DFT results

Within PET-OMat-S (machine-learned potential), Ru$_5$Co (space group R32) is found to have a unit-cell volume (hexagonal axes) of 238.4 Å³ and a number of formula units Z of 3.
Within DFT (r2SCAN), Ra$_3$MgS$_3$Br$_2$ (space group P6$_3$/mcm) is found to have a unit-cell volume (Z = 2) of 536.8 Å³ and a volume per atom of 29.82 Å³.
B2 VMn was studied in DFT (r2SCAN), where its unit-cell volume (Z = 1) equals 26.32 Å³.
TaWIr$_6$ (space group P$\bar{6}$m2) was studied in DFT (PBEsol), where its unit-cell volume (8 atoms) equals 115.7 Å³ and its volume per atom equals 14.46 Å³.
TiCo$_2$Al (space group P4/mmm) was studied in DFT (LDA), where its unit-cell volume equals 46.40 Å³ and its number of formula units Z equals 1.
FeTi$_2$VO$_7$ (space group P2$_1$/c) was studied in r2SCAN+U, where its unit-cell volume (44 atoms) equals 458.5 Å³ and its volume per atom equals 10.42 Å³.
MgZnSSe (space group Pmm2) was studied in PBEsol+D3(BJ), where its unit-cell volume equals 87.99 Å³ and its number of formula units Z equals 1.
Ni4SiO6 (space group Pmma) was studied in r2SCAN+U, where its unit-cell volume equals 209.0 Å³ and its number of formula units Z equals 2.
Ga3AlAs2PSb (space group Pm) was studied in PBE+D3, where its unit-cell volume equals 194.2 Å³ and its number of formula units Z equals 1.
Within DFT (r2SCAN), Mg$_6$NPAs$_2$ (space group Fm$\bar{3}$m) is found to have a unit-cell volume of 718.5 Å³, a number of atoms in the cell of 40 and a volume per atom of 17.96 Å³.
CoAu$_2$CuSn$_4$ (space group P3m1) was studied in r2SCAN+rVV10, where its unit-cell volume (Z = 1) equals 157.8 Å³.
Within r2SCAN+rVV10, Sb$_2$Se$_3$ (space group P$\bar{3}$m1) is found to have a unit-cell volume of 138.5 Å³ and a number of formula units Z of 1.
Within DFT (PBE), MoTiS$_4$ (space group Cmmm) is found to have a unit-cell volume of 232.2 Å³ and a number of formula units Z of 2.
Within SevenNet-0 (machine-learned potential), NaLiTe (space group F$\bar{4}$3m) is found to have a unit-cell volume (Z = 4) of 334.7 Å³ and a volume per atom of 27.89 Å³.
Within MACE-MPA-0 (machine-learned potential), BaMg$_2$PtAg (space group Fmm2) is found to have a unit-cell volume (20 atoms) of 501.7 Å³ and a volume per atom of 25.09 Å³.
Within DFT (r2SCAN), chalcopyrite MgSiP2 (space group I-42d) is found to have a unit-cell volume (Z = 4) of 332.4 Å³.